## SrThV₂O₈ (P2₁/c, #14)
r²SCAN+U results
computed energy band gap: 3.46 eV

## chalcopyrite CuBSe2 (I-42d), Mg on Cu's site, in the growth that favours it most
r²SCAN with HSE06 band edges results
formation energy E_f of the defect with charge +1 for a Fermi level at the top of the valence band: 0.69 eV
formation energy E_f of the defect with charge 0 for a Fermi level at the top of the valence band: 2.93 eV

## Mo6N (P-31m)
hybrid DFT (HSE06) results
lowest ω_opt(Γ) (< 0 if imaginary): 98.54 cm⁻¹

## Rb₃BiSe₄ (I-43m, #217)
BEEF-vdW results
lowest ω_opt(Γ) (< 0 if imaginary): 39.04 cm⁻¹

## BaLaCuO2(BO3) (P4bm)
hybrid DFT (HSE06) results
computed energy band gap: 2.79 eV

## C₆H₁₈B₁₀O₂ (P-1, #2)
r²SCAN+rVV10 results
stiffness coefficient c45: 1.1 GPa
stiffness coefficient c46: -0.4 GPa
stiffness coefficient c56: -0.9 GPa

## PbEu₂I₆ (R-3m, #166)
r²SCAN+rVV10 results
average partial charge on lead by Bader partitioning: 1.01 e
average partial charge on europium by Bader partitioning: 1.46 e
average partial charge on iodine by Bader partitioning: -0.65 e

## Sn(100) on PbWO4(001) (scheelite structure)
r²SCAN+rVV10 results
remark: this method failed a lab check: a work of adhesion's change between two substrates
ideal work of separation (W_sep): 0.37 J/m^2
work of adhesion (capped at twice the metal surface energy): 0.37 J/m^2
equilibrium contact angle: 113 deg

## HfCuAg (P4/nmm, #129)
DFT (r2SCAN) results
mean Hf Bader volume: 14.8 Å^3
mean Cu Bader volume: 16.0 Å^3
mean Ag Bader volume: 19.2 Å^3

## Fr₂PbBr₂Cl₂ (I4/mmm, #139)
r²SCAN+rVV10 results
ab-plane effective electron mass: 0.28 mₑ
electron effective mass along the c axis: 3.2 mₑ

## LaBiS₃ (P2₁/c, #14)
r²SCAN+rVV10 results
DOS effective mass m_d* of the conduction band: 2.8 mₑ
N_C (300 K): 1.2e+20 per cm³
ΔE to next CB: 0.00 eV
m_h*: 1.0 mₑ
DOS effective mass m*_DOS (holes): 1.8 mₑ
N_v at 300 K: 5.9e+19 per cm³

## Zr₂Rh₅Sn (Pbam, #55)
DFT (r2SCAN) results
imaginary part of the interband dielectric function at 3 eV: 25
imaginary part of the interband dielectric function at 5 eV: 11